First-principles data

Bi<sub>2</sub>Sr<sub>5</sub>Te<sub>2</sub>S<sub>6</sub> [P-3m1, no. 164], at 600 K
functional: r²SCAN+rVV10
phonon thermal conductivity (κ<sub>ph</sub>): 1.3 W/m-K
κ<sub>L</sub> (isotopically pure): 1.3 W/m-K
polycrystalline lattice thermal conductivity (100 nm grain size): 1.1 W/m-K
lattice thermal diffusivity (D<sub>lat</sub>): 0.92 mm²/s
volumetric heat capacity at constant volume: 1.42 MJ/(m³ K)
anharmonic phonon linewidth as a percentage of phonon frequency (weighted by heat capacity): 3.7

GaPdLiF<sub>6</sub> [P-31c, no. 163], at 600 K
functional: r2SCAN
κ<sub>lat</sub> (a axis): 2.9 W/m-K
b-direction phonon thermal conductivity k<sub>ph</sub>: 2.9 W/m-K
LTC along the c-axis: 2.9 W/m-K